{"formula": "Ca2MgMoO6", "sg": "P2_1/c", "case": "for T = 300 K", "xc": "r²SCAN", "a-axis lattice thermal conductivity [W/(m K)]": 4.9, "κ_L,b [W/(m K)]": 4.5, "lattice thermal conductivity κ_l in the c direction [W/(m K)]": 5.1}
{"formula": "Sr2YbSbO6", "sg": "P21/c", "case": "at 300 K", "xc": "r²SCAN", "phononic part of the thermal conductivity [W/(m K)]": 3.6, "isotopically pure κ_ph [W/(m K)]": 3.6, "phonon thermal conductivity κ_ph in grains of size 100 nm [W/(m K)]": 2.6, "thermal diffusivity of the lattice [mm²/s]": 1.5, "isochoric heat capacity per unit volume [MJ/(m³ K)]": 2.44, "heat-capacity-weighted anharmonic linewidth-to-frequency ratio in percent": 2.5}
{"formula": "BaAl2P2", "sg": "P2_1/c", "case": "for T = 300 K", "xc": "r²SCAN", "a-axis lattice thermal conductivity [W/(m K)]": 3.0, "κ_L,b [W/(m K)]": 3.2, "lattice thermal conductivity κ_l in the c direction [W/(m K)]": 3.7}
{"formula": "AgZnPS4", "sg": "I-4", "case": "for T = 600 K", "xc": "r²SCAN", "phononic part of the thermal conductivity [W/(m K)]": 0.88, "isotopically pure κ_ph [W/(m K)]": 0.88, "phonon thermal conductivity κ_ph in grains of size 100 nm [W/(m K)]": 0.66, "thermal diffusivity of the lattice [mm²/s]": 0.49, "isochoric heat capacity per unit volume [MJ/(m³ K)]": 1.79, "heat-capacity-weighted anharmonic linewidth-to-frequency ratio in percent": 7.3}
{"formula": "CuMoTeO6", "sg": "P2_12_12", "case": "for T = 300 K", "xc": "r2SCAN+rVV10", "a-axis lattice thermal conductivity [W/(m K)]": 3.1, "κ_L,b [W/(m K)]": 3.1}
{"formula": "Y3(BO3)S3", "sg": "P-1", "case": "for T = 300 K", "xc": "r²SCAN", "a-axis lattice thermal conductivity [W/(m K)]": 3.7, "κ_L,b [W/(m K)]": 2.7, "lattice thermal conductivity κ_l in the c direction [W/(m K)]": 3.0}
{"formula": "AgSbS2", "sg": "Pnma", "case": "for T = 300 K", "xc": "r2SCAN+rVV10", "a-axis lattice thermal conductivity [W/(m K)]": 0.56, "κ_L,b [W/(m K)]": 1.3, "lattice thermal conductivity κ_l in the c direction [W/(m K)]": 0.51, "experimental value": "AgSbS2 (phase not stated): thermal conductivity 0.5 W/(m K) (298 K)"}
{"formula": "MgZn2(AsO4)2", "sg": "P2_1/c", "case": "for T = 300 K", "xc": "r²SCAN", "phononic part of the thermal conductivity [W/(m K)]": 2.2, "isotopically pure κ_ph [W/(m K)]": 2.2, "phonon thermal conductivity κ_ph in grains of size 100 nm [W/(m K)]": 1.8, "thermal diffusivity of the lattice [mm²/s]": 0.93, "isochoric heat capacity per unit volume [MJ/(m³ K)]": 2.31, "heat-capacity-weighted anharmonic linewidth-to-frequency ratio in percent": 3.3}
{"formula": "InAsS3", "sg": "Pnma", "case": "for T = 300 K", "xc": "r2SCAN+rVV10", "phononic part of the thermal conductivity [W/(m K)]": 1.6, "isotopically pure κ_ph [W/(m K)]": 1.6, "phonon thermal conductivity κ_ph in grains of size 100 nm [W/(m K)]": 1.3, "thermal diffusivity of the lattice [mm²/s]": 0.98, "isochoric heat capacity per unit volume [MJ/(m³ K)]": 1.65, "heat-capacity-weighted anharmonic linewidth-to-frequency ratio in percent": 4.9}
{"formula": "perrierite-type Sr4Ti5Si4O22", "sg": "C2/m", "case": "for T = 600 K", "xc": "r²SCAN", "phononic part of the thermal conductivity [W/(m K)]": 2.5, "isotopically pure κ_ph [W/(m K)]": 2.5, "phonon thermal conductivity κ_ph in grains of size 100 nm [W/(m K)]": 2.3, "thermal diffusivity of the lattice [mm²/s]": 0.83, "isochoric heat capacity per unit volume [MJ/(m³ K)]": 3.06, "heat-capacity-weighted anharmonic linewidth-to-frequency ratio in percent": 5.5}
{"formula": "ordered ZrTe0.5S1.5", "sg": "C2/m", "case": "for T = 300 K", "xc": "r2SCAN+rVV10", "phononic part of the thermal conductivity [W/(m K)]": 5.4, "isotopically pure κ_ph [W/(m K)]": 5.4, "phonon thermal conductivity κ_ph in grains of size 100 nm [W/(m K)]": 3.2, "thermal diffusivity of the lattice [mm²/s]": 3.6, "isochoric heat capacity per unit volume [MJ/(m³ K)]": 1.50, "heat-capacity-weighted anharmonic linewidth-to-frequency ratio in percent": 2.6}
{"formula": "ThNF", "sg": "R-3m", "case": "at 600 K", "xc": "r²SCAN", "phononic part of the thermal conductivity [W/(m K)]": 4.1, "isotopically pure κ_ph [W/(m K)]": 4.1, "phonon thermal conductivity κ_ph in grains of size 100 nm [W/(m K)]": 3.1, "thermal diffusivity of the lattice [mm²/s]": 1.6, "isochoric heat capacity per unit volume [MJ/(m³ K)]": 2.51, "heat-capacity-weighted anharmonic linewidth-to-frequency ratio in percent": 3.7}
{"formula": "TaOBr2Cl", "sg": "C2/m", "case": "for T = 300 K", "xc": "r2SCAN+rVV10", "phononic part of the thermal conductivity [W/(m K)]": 2.8, "isotopically pure κ_ph [W/(m K)]": 2.8, "phonon thermal conductivity κ_ph in grains of size 100 nm [W/(m K)]": 2.4, "thermal diffusivity of the lattice [mm²/s]": 1.8, "isochoric heat capacity per unit volume [MJ/(m³ K)]": 1.51, "heat-capacity-weighted anharmonic linewidth-to-frequency ratio in percent": 2.7}
{"formula": "SmEr3S6", "sg": "P21/m", "case": "at 300 K", "xc": "r²SCAN", "a-axis lattice thermal conductivity [W/(m K)]": 2.4, "κ_L,b [W/(m K)]": 4.4, "lattice thermal conductivity κ_l in the c direction [W/(m K)]": 3.3}
{"formula": "ScSbSe3", "sg": "P21/m", "case": "at 300 K", "xc": "r2SCAN+rVV10", "phononic part of the thermal conductivity [W/(m K)]": 4.0, "isotopically pure κ_ph [W/(m K)]": 4.0, "phonon thermal conductivity κ_ph in grains of size 100 nm [W/(m K)]": 2.3, "thermal diffusivity of the lattice [mm²/s]": 2.6, "isochoric heat capacity per unit volume [MJ/(m³ K)]": 1.51, "heat-capacity-weighted anharmonic linewidth-to-frequency ratio in percent": 1.5}
{"formula": "Zn3BeO4", "sg": "I-42m", "case": "at 300 K", "xc": "r²SCAN", "phononic part of the thermal conductivity [W/(m K)]": 23, "isotopically pure κ_ph [W/(m K)]": 25, "phonon thermal conductivity κ_ph in grains of size 100 nm [W/(m K)]": 11, "thermal diffusivity of the lattice [mm²/s]": 7.8, "isochoric heat capacity per unit volume [MJ/(m³ K)]": 2.95, "heat-capacity-weighted anharmonic linewidth-to-frequency ratio in percent": 0.90}
{"formula": "Zn2ScSbO6", "sg": "R3", "case": "for T = 300 K", "xc": "r²SCAN", "phononic part of the thermal conductivity [W/(m K)]": 4.6, "isotopically pure κ_ph [W/(m K)]": 4.7, "phonon thermal conductivity κ_ph in grains of size 100 nm [W/(m K)]": 3.2, "thermal diffusivity of the lattice [mm²/s]": 1.6, "isochoric heat capacity per unit volume [MJ/(m³ K)]": 2.88, "heat-capacity-weighted anharmonic linewidth-to-frequency ratio in percent": 2.7}
{"formula": "orthorhombic PdS2", "case": "for T = 300 K", "xc": "r2SCAN+rVV10", "a-axis lattice thermal conductivity [W/(m K)]": 30, "κ_L,b [W/(m K)]": 34, "lattice thermal conductivity κ_l in the c direction [W/(m K)]": 3.0}
{"formula": "chalcopyrite CuBSe2", "sg": "I-42d", "case": "for T = 300 K", "xc": "r²SCAN", "a-axis lattice thermal conductivity [W/(m K)]": 6.9, "κ_L,b [W/(m K)]": 6.9, "lattice thermal conductivity κ_l in the c direction [W/(m K)]": 8.0}
{"formula": "ordered Mg0.5Zn0.5Se", "sg": "R3m", "case": "for T = 300 K", "xc": "r2SCAN+rVV10", "phononic part of the thermal conductivity [W/(m K)]": 14, "isotopically pure κ_ph [W/(m K)]": 15, "phonon thermal conductivity κ_ph in grains of size 100 nm [W/(m K)]": 7.5, "thermal diffusivity of the lattice [mm²/s]": 8.7, "isochoric heat capacity per unit volume [MJ/(m³ K)]": 1.59, "heat-capacity-weighted anharmonic linewidth-to-frequency ratio in percent": 0.77}
{"formula": "SrMg2Ga2N4", "sg": "Cm", "case": "for T = 300 K", "xc": "r²SCAN", "a-axis lattice thermal conductivity [W/(m K)]": 7.2, "κ_L,b [W/(m K)]": 13, "lattice thermal conductivity κ_l in the c direction [W/(m K)]": 6.9}
{"formula": "Pb2(BO3)F", "sg": "P6_3/m", "case": "for T = 300 K", "xc": "r²SCAN", "a-axis lattice thermal conductivity [W/(m K)]": 0.95, "κ_L,b [W/(m K)]": 0.95, "lattice thermal conductivity κ_l in the c direction [W/(m K)]": 0.56}
{"formula": "Tb3ONSe2", "sg": "C2/m", "case": "for T = 600 K", "xc": "r²SCAN", "a-axis lattice thermal conductivity [W/(m K)]": 1.7, "κ_L,b [W/(m K)]": 3.1, "lattice thermal conductivity κ_l in the c direction [W/(m K)]": 1.5}
{"formula": "ZnGa2Se3S", "sg": "P1", "case": "at 600 K", "xc": "r²SCAN", "phononic part of the thermal conductivity [W/(m K)]": 4.6, "isotopically pure κ_ph [W/(m K)]": 4.6, "phonon thermal conductivity κ_ph in grains of size 100 nm [W/(m K)]": 2.7, "thermal diffusivity of the lattice [mm²/s]": 2.6, "isochoric heat capacity per unit volume [MJ/(m³ K)]": 1.74, "heat-capacity-weighted anharmonic linewidth-to-frequency ratio in percent": 2.2}